Computed values

Task: estimate the r2SCAN, quasi-harmonic to first order result for CoAlB3O7(OH) [Fmm2].
Answer: mean linear thermal expansion coefficient at room temperature from r2SCAN 4.2 ppm/°C, average linear thermal expansion coefficient from 300 to 1000 K calculated with r2SCAN 6.5 ppm/°C, Grüneisen γ (300 K, r²SCAN) 1.05 and r2SCAN thermal pressure coefficient at room temperature 3.09 MPa/K